DFT results

formula & space group & case & theory & remark & result \\
\hline
KPbSnCl$_5$ & C2/c & - & r2SCAN+rVV10 & - & number of electrons in occupied 3p states per K atom 6.0; occupied K 3p band centre relative to the VBM -12.34 eV; number of electrons in occupied 6s states per Pb atom 2.0; occupied Pb 6s band centre relative to the VBM -6.40 eV; number of electrons in occupied 6p states per Pb atom 1.3; number of electrons in occupied 5s states per Sn atom 1.9 \\
Y6WS12 & R-3 & - & PET-OMAD-S (machine-learned potential) & - & arithmetic mean of the Voigt and Reuss shear moduli 26.41 GPa; VRH-averaged elastic modulus E 69.60 GPa; C$_{11}$ 104.5 GPa; C$_{12}$ 58.54 GPa; C$_{13}$ 41.67 GPa; C$_{33}$ 86.98 GPa \\
GeSi$_5$ & I$\bar{4}$m2 & - & QSGW & - & calculated direct band gap 1.294 eV \\
aluminium oxychloride (AlOCl) & Pmmn & conduction electrons & HSE06+SOC & - & peak τ-scaled power factor σS²/τ at 300 K 2.6 ×10¹⁰ W/(m K² s); peak τ-scaled power factor σS²/τ at 600 K 7.2 ×10¹⁰ W/(m K² s); peak τ-scaled power factor σS²/τ at 900 K 13 ×10¹⁰ W/(m K² s) \\
Cs$_2$WCl$_4$F$_2$ & C2/m & - & r2SCAN+U+rVV10 & - & m$_e$*[100] 14 m0; electron mass parallel to the b-axis 37 m0 \\
Mg$_4$NiO$_5$ & C2/m & at 300 K & r2SCAN+U & - & ω at 50% κ$_{ph}$ accumulation (100 nm grains) 192 cm⁻¹; ω at 90% κ$_{ph}$ accumulation (100 nm grains) 414 cm⁻¹ \\
ordered In$_{0.5}$Ga$_{0.5}$Te(0001) & P$\bar{3}$m1 & - & r2SCAN+rVV10 & - & surface energy σ 0.12 J m⁻² \\
non-crystalline Hf$_{0.58}$Ta$_{0.33}$Zr$_{0.09}$O$_{2.165}$ & - & - & r2SCAN with HSE06's shift & a learned potential made the glass & calculated optical band gap E$_g$ from the Tauc plot 4.841 eV; index of refraction at 633 nm 2.124 \\
AgScSe2 & P-3m1 & Ag on Sc's site, in the growth that favours it most & r2SCAN with HSE06 band edges & further charges may be stable & formation energy (charge 0, Fermi level at VBM) 1.24 eV; formation energy (charge -1, Fermi level at VBM) 1.43 eV; formation energy (charge -2, Fermi level at VBM) 1.61 eV \\
Ca3IrSn3 & C2/m & - & r2SCAN & - & bulk modulus B$_0$ 55 GPa \\
BeIn$_2$SnAs$_2$P$_2$ & Fmm2 & - & r2SCAN & - & mean atomic volume 23.9 Å³ per atom \\
IrNi$_4$CuAl$_4$ & Cm & -1.5% biaxial strain in the (100) plane & PBEsol & - & cell length a 13.25 angstrom; lattice constant b 3.818 angstrom; c 4.945 angstrom; calculated density 8.430 g/cm^3; average nearest-neighbour interatomic distance 2.434 angstrom; minimum first-shell distance around Cu 2.440 angstrom \\
Ge9Si & I-4 & - & LDA & - & θ$_D$ from elastic constants 387.1 K \\
hexagonal Zr(0001)/hexagonal Si$_3$N$_4$(10$\bar{1}$0) interface & - & - & r2SCAN+rVV10 & this method failed a lab check: work of separation & work of separation W$_{sep}$ 3.55 J m⁻² \\
MgAu$_5$In$_2$ & I4/mmm & - & r2SCAN & - & mean atomic volume 18.6 Å³ per atom \\
Bi$_2$FeO$_6$ & P321 & - & r2SCAN+U & - & heat of formation -1.23 eV atom⁻¹ \\